Computed values

CaRu2Zn2B in P4/mmm / HISS / density of electronic states g(E) within roughly 0.2 eV on either side of the Fermi level: 0.323 states/eV per atom
(100)-oriented Zr3Nb2N5 surface in C2/m, film thickness 4.6 Å / r²SCAN+D3(BJ)-ATM+SOC / density of electronic states g(E) within roughly 0.2 eV on either side of the Fermi level: 0.636 states/eV per atom
Sn2MoSiO6 in R3 / r²SCAN+rVV10 / density of electronic states g(E) within roughly 0.2 eV on either side of the Fermi level: 0.373 states/eV per atom / spin polarization near EF: 100 %
VCu3 in P6_3/mmc / DFT-HSE06 (remark: not the ground state) / density of electronic states g(E) within roughly 0.2 eV on either side of the Fermi level: 0.338 states/eV per atom / spin polarization near EF: 0.69 % / Hill-averaged shear modulus GH: 42.71 GPa / VRH-averaged elastic modulus E: 113.9 GPa / maximum site-projected spin moment: 2.464 Bohr magnetons / structural energy difference relative to the Fm-3m form: -192.4 meV/atom
Sc2Ag3 in I4/mmm, (110) surface, 7.4 Å film / DFT-r2SCAN / density of electronic states g(E) within roughly 0.2 eV on either side of the Fermi level: 0.918 states/eV per atom
SnPtTe4 in C2/m / vdW-DF2 / density of electronic states g(E) within roughly 0.2 eV on either side of the Fermi level: 0.365 states/eV per atom
ThCu2Sb2 in P-3m1 / DFT-PBEsol / density of electronic states g(E) within roughly 0.2 eV on either side of the Fermi level: 0.175 states/eV per atom
NbGa3 in I4/mmm, +0.8% uniaxial strain along [001] / DFT-r2SCAN / density of electronic states g(E) within roughly 0.2 eV on either side of the Fermi level: 0.141 states/eV per atom / unscreened plasma energy in the basal plane: 2.064 eV / direction-averaged ρλ: 51.85 10⁻¹⁶ Ω m² / ρλ figure of merit for basal-plane transport: 60.65 10⁻¹⁶ Ω m² / product of resistivity and electron mean free path along the c direction: 40.19 10⁻¹⁶ Ω m² / energy difference ΔE with respect to the unstrained lattice: 0.797 meV/atom
HfFeSi in P4/nmm / DFT-HSE06 / density of electronic states g(E) within roughly 0.2 eV on either side of the Fermi level: 0.322 states/eV per atom / Hill-averaged shear modulus GH: 101.0 GPa / VRH-averaged elastic modulus E: 249.8 GPa / stiffness matrix element C11: 310.1 GPa / stiffness matrix element C12: 97.00 GPa / stiffness matrix element C13: 85.88 GPa
Cu2RhAl3 in Cmmm / DFT-r2SCAN / density of electronic states g(E) within roughly 0.2 eV on either side of the Fermi level: 0.219 states/eV per atom
PtPd5 in C2/m / LAK / density of electronic states g(E) within roughly 0.2 eV on either side of the Fermi level: 1.953 states/eV per atom
(10-10)-oriented MoPd2Au2 surface in P-3m1, film thickness 9.7 Å / DFT-HSE06 / density of electronic states g(E) within roughly 0.2 eV on either side of the Fermi level: 0.416 states/eV per atom